Calculated properties

When Ti5Ga3Al (P6_3/mcm, hexagonal) is calculated with r2SCAN, the unit-cell volume is 286.6 Å³ and the number of formula units Z is 2.

We ran PET-OMat-S (machine-learned potential) on Sc2HfAg (P4/mmm, tetragonal) and found that its unit cell volume (Z = 1) is 86.90 Å³ and its volume per atom is 21.73 Å³.

We ran MACE-MPA-0 (machine-learned potential) on Ba2V2Se2OF2 (I4/mmm) (remark: not the ground state) and found that its unit cell volume (Z = 2) is 366.4 Å³.

When In4AlN2As3 (R3m, rhombohedral) is calculated with r²SCAN+D3(BJ), the cell volume (hexagonal axes) is 643.9 Å³ and the number of formula units Z is 3.

We ran rev-vdW-DF2 on orthorhombic strontium plumbate (Pnma, orthorhombic) and found that its unit cell volume (20 atoms) is 301.2 Å³.

We ran r²SCAN+rVV10 on ScInBr4 (C2/m) and found that its unit cell volume is 378.6 Å³ and its number of formula units Z is 2.

We ran PBEsol on Fe3Ni5 (Amm2) and found that its unit cell volume (Z = 2) is 170.7 Å³ and its volume per atom is 10.67 Å³.

We ran PBE+D3 on Cd2SSe (R3m, rhombohedral) and found that its volume of the conventional unit cell (hexagonal axes) is 326.8 Å³ and its number of formula units Z is 3.

When EuBi2Al2O7 (R32) is calculated with PBE+U, the unit cell volume (hexagonal axes) is 621.4 Å³ and the number of atoms in the cell is 36.

When Cd3SeTe2 (Imm2, orthorhombic) is calculated with PET-MAD-S 1.6 (machine-learned potential), the cell volume is 396.4 Å³, the number of formula units Z is 2 and the volume per atom is 33.03 Å³.

We ran r2SCAN on Sc2C2N4O (C2/c, monoclinic) and found that its unit cell volume (36 atoms) is 367.4 Å³.

We ran optB88-vdW on NbAl4 (R-3m, rhombohedral) and found that its unit cell volume (hexagonal axes) is 257.4 Å³, its number of formula units Z is 3 and its volume per atom is 17.16 Å³.

When Ge4S7Se (P3m1, trigonal) is calculated with PET-OMAD-S+D3(BJ) (machine-learned potential), the volume of the unit cell is 221.4 Å³ and the number of formula units Z is 1.

We ran r2SCAN on Lu3CoO (R-3c, rhombohedral) and found that its volume of the unit cell (hexagonal axes) is 538.4 Å³, its number of formula units Z is 6 and its volume per atom is 17.95 Å³.

When Ni6SnSe2 (I4mm) is calculated with SevenNet-0 (machine-learned potential), the unit cell volume is 255.2 Å³, the number of atoms in the cell is 18 and the volume per atom is 14.18 Å³.

We ran r2SCAN on Na2Au5Sn3 (P-4m2, tetragonal) and found that its unit-cell volume is 231.3 Å³ and its number of atoms in the cell is 10.

When CaAl2Se2S2 (Ama2, orthorhombic) is calculated with r2SCAN, the volume of the conventional unit cell (28 atoms) is 662.2 Å³.

When IrTeSe (Pnma, orthorhombic) is calculated with r2SCAN, the volume of the unit cell is 543.4 Å³ and the number of formula units Z is 8.

When TiHfNiAu (P4mm, tetragonal) is calculated with SevenNet-l3i5 (machine-learned potential), the cell volume V is 68.10 Å³ and the number of formula units Z is 1.

When rock-salt lithium fluoride is calculated with optB88-vdW, the cell volume is 65.20 Å³, the number of atoms in the cell is 8 and the volume per atom is 8.150 Å³.

When Sr4ScO5 (P-3m1, trigonal) is calculated with r2SCAN, the volume of the unit cell is 155.1 Å³ and the number of atoms in the cell is 10.

When MoBr2Cl (C2/c, monoclinic) is calculated with r2SCAN, the unit cell volume is 409.1 Å³ and the number of formula units Z is 4.

When Ta4Ru2C3N3 (P-62m, hexagonal) is calculated with PET-OMAD-S (machine-learned potential), the unit cell volume (Z = 1) is 125.7 Å³ and the volume per atom is 10.47 Å³.

When MnBi2Se2Te2 (R3m) is calculated with PBE+D3(BJ), the cell volume V (hexagonal axes) is 584.7 Å³ and the number of formula units Z is 3.

When TlGa4AlP6 (P3m1, trigonal) is calculated with r²SCAN+SOC, the unit cell volume (12 atoms) is 256.1 Å³ and the volume per atom is 21.34 Å³.

We ran PET-OMAD-S (machine-learned potential) on A15 V3Sb (Pm-3n) and found that its unit cell volume is 115.6 Å³, its number of formula units Z is 2 and its volume per atom is 14.45 Å³.

When Ca2FeO3Cl (P4/nmm, tetragonal) is calculated with SevenNet-l3i5 (machine-learned potential), the unit cell volume is 210.8 Å³ and the number of atoms in the cell is 14.

When Sn5BiSb4 (I4/mmm, tetragonal) is calculated with r²SCAN+rVV10, the unit cell volume (20 atoms) is 578.8 Å³.

We ran MACE-MPA-0 (machine-learned potential) on VMnSi2 (F-43m, cubic) and found that its volume of the conventional unit cell (Z = 4) is 186.7 Å³ and its volume per atom is 11.67 Å³.

When CoPtFe (P3m1) is calculated with EAM (force field), the cell volume V is 36.89 Å³ and the number of formula units Z is 1.

When Nb2Se9 (P-1, triclinic) is calculated with r²SCAN+rVV10, the cell volume (22 atoms) is 571.1 Å³.

When InAl4As2Sb3 (Cm, monoclinic) is calculated with HSE06, the unit cell volume is 550.7 Å³ and the number of formula units Z is 2.